Formula & Symmetry & System & Theory & Harmonic phonon heat capacity at 298 K calculated with a machine-learned potential [J/(mol K)] \\
\hline
Ca2Y2O5 & R-3m & - & PET-MAD, harmonic, at constant volume, on a structure that the potential relaxed and DFT didn't & 186.3 \\
Ti2MoAs5 & C2/m & - & PET-MAD, harmonic, at constant volume, on a structure that the potential relaxed and DFT didn't & 186.4 \\
monoclinic YAu3P2 & C2/m & - & PET-MAD, harmonic, at constant volume, on a structure that the potential relaxed and DFT didn't & 140.4 \\
trigonal Ho2O2(CN2) & P-3m1 & - & a learned potential, harmonic, at constant volume, without any electrons' part, on a structure that the potential relaxed and DFT didn't & 126.7 \\
triclinic GeSbBr8 & P-1 & - & PET-MAD, harmonic, at constant volume, on a structure that the potential relaxed and DFT didn't & 240 \\
orthorhombic BaLa5Ir3 & Pnma & - & PET-OMat, harmonic, at constant volume, on a structure that the potential relaxed and DFT didn't & 221.4 \\
trigonal Sr2ZnCoO4 & P3121 & - & PET-OMat, harmonic, at constant volume, on a structure that the potential relaxed and DFT didn't & 172.0 \\
tetragonal Mo8Si15As & P4mm & - & a learned potential, harmonic, at constant volume, without any electrons' part, on a structure that the potential relaxed and DFT didn't & 511 \\
hexagonal Ti2GeN & P63/mmc & element: Ge & a learned potential, harmonic, at constant volume, without any electrons' part, on a structure that the potential relaxed and DFT didn't & 80.8 \\
monoclinic Na3Cu2NbO6 & C2/m & - & a learned potential, harmonic, at constant volume, without any electrons' part, on a structure that the potential relaxed and DFT didn't & 241 \\
rhombohedral AlCr12Rh7O48 & R3 & - & a learned potential, harmonic, at constant volume, without any electrons' part, on a structure that the potential relaxed and DFT didn't & 1190 \\
tetragonal YOF & - & - & a learned potential, harmonic, at constant volume, on a structure that the potential relaxed and DFT didn't & 61.2 \\